* sodium sulfate-V, at 300 K: r²SCAN isochoric heat capacity 2.34 MJ/(m³ K), cubic forces at classical thermal displacements percent of harmonic 14
* Y8RhGa2 (C2/m): r²SCAN field gradient Vzz (Rh) -2.38 ×10²¹ V/m², field gradient's asymmetry (Rh) 0.68, field gradient Vzz (Ga) 3.77 ×10²¹ V/m², field gradient's asymmetry (Ga) 0.13, quadrupole coupling size (Ga) 15.6 MHz, highest NQR line (Ga) 7.82 MHz
* PtIn2 (111) covered by Co2MnSi (111): r2SCAN+rVV10 work of separation 2.74 J/m², shortest distance across 2.49 Å, contact potential -0.405 eV
* Ga40O60 glass, V_{O} defect: HSE06 (remark: this method failed its lab check; a learned potential made the glass) standard deviation over sites of the transition level above valence band (+2/+1) 0.61 eV, standard deviation over sites of the transition level above valence band (+1/0) 0.41 eV, standard deviation over sites of the transition level above valence band (+2/0) 0.48 eV
* LaY2Sn (No. 99): r²SCAN lowest optical phonon at the zone centre (negative if imaginary) 82.36 cm⁻¹
* AgSnBi (F-43m), Au substituting for Ag, 25% Au: WC (remark: doubtful) density of states within about 0.4 eV of the Fermi level 0.355 states/eV per atom
* NiNb3S6 (No. 182): r²SCAN log moment slope with log volume 0.59, hydrostatic bulk modulus 84.7 GPa
* Sc2Fe3Ga4 (Fmmm): r²SCAN mean Bader charge (Sc) 1.49 e, mean Bader charge (Fe) -0.41 e, mean Bader charge (Ga) -0.44 e
* Be2Zn3Se5 (No. 160): r²SCAN volume 20.5 Å³ per atom
* ZnTi2Sn2O7 (C2/c): r2SCAN+rVV10 elastic constant (C11) 90.0 GPa, elastic constant (C12) 7.8 GPa, elastic constant (C13) 37.5 GPa, elastic constant (C22) 40.8 GPa, elastic constant (C23) 18.4 GPa, elastic constant (C33) 73.5 GPa
* Sn5SSe4 (I4/mmm), (110) surface, 11.8 Å film: LDA surface electron affinity 3.81 eV
* AuCuF6 (R-3): rev-vdW-DF2 volume 13.4 Å³ per atom
* Sc2Ni2Cu (P4/mbm): r²SCAN interband ε2 (3 eV) 12, interband ε2 (5 eV) 7.4
* strontium arsenate (No. 166): DD-RSH-CAM with spin-orbit coupling computed band gap 8.23 eV
* RbSnH (No. 11): PBEsol+SOC (remark: doubtful) hole mass (harmonic mean over directions) 0.483 m_e
* monolayer arsenene on Rh(100): r2SCAN+rVV10 (remark: the sheet didn't stay whole) unrelaxed work of separation 2.72 J/m², spacing 2.03 Å, work function of the contact 5.19 eV, change of vacuum level on adding the sheet -0.548 eV